First-principles data

| Formula | Symmetry | System | Method | Remark | Result |
|---|---|---|---|---|---|
| monoclinic Tl$_3$Bi$_2$NpTe$_6$ | C2/m, #12 | - | HSE06 | - | computed smallest valence-to-conduction band separation at the same k-point 1.18 eV |
| triclinic C$_{20}$H$_{14}$N$_2$O$_2$ | P$\bar{1}$, #2 | O vacancy (V$_{O}$), 2i, frac. coords. 0.4 0.92 0.67, atomic μ fixed by the host's decomposition phases | r2SCAN+rVV10 with HSE06 band edges | Its formation energy is below zero at every Fermi level, so either the crystal takes up this defect in bulk, or a competing phase that would limit it isn't listed | E$_{form}$ (E$_F$ at midgap) -0.29 eV |